DFT results

Formula; Space group; Method; Result
La3PdSn3; C2/m; r²SCAN; "average Bader volume of La 25.6 Å³; average Bader volume of Pd 25.4 Å³; average Bader volume of Sn 33.7 Å³"
Mg3Sr2Zn6; Cmmm; r²SCAN; "average Bader volume of Sr 22.0 Å³; average Bader volume of Mg 10.8 Å³; average Bader volume of Zn 30.5 Å³"
ScSe3Tl3; P2_1/m; r2SCAN+rVV10; "average Bader volume of Tl 33.1 Å³; average Bader volume of Sc 10.9 Å³; average Bader volume of Se 30.7 Å³"
Ba2GaNbO6; R-3m; r²SCAN; "average Bader volume of Ba 22.0 Å³; average Bader volume of Ga 7.2 Å³; average Bader volume of Nb 8.7 Å³; average Bader volume of O 13.0 Å³"
Cl7In2Mn2Tl; C2/m; r2SCAN+U+rVV10; "average Bader volume of Tl 30.4 Å³; average Bader volume of Mn 10.8 Å³; average Bader volume of In 32.6 Å³; average Bader volume of Cl 28.7 Å³"
ErKO12P4; P2_1; r²SCAN; "average Bader volume of K 19.6 Å³; average Bader volume of Er 12.3 Å³; average Bader volume of P 2.9 Å³; average Bader volume of O 15.7 Å³"
AsCo6MgP3; Amm2; r²SCAN; "average Bader volume of Mg 5.3 Å³; average Bader volume of Co 10.4 Å³; average Bader volume of As 16.8 Å³; average Bader volume of P 14.1 Å³"
Ag2AuCu; P4/nmm; r²SCAN; "average Bader volume of Cu 11.6 Å³; average Bader volume of Ag 16.3 Å³; average Bader volume of Au 19.5 Å³"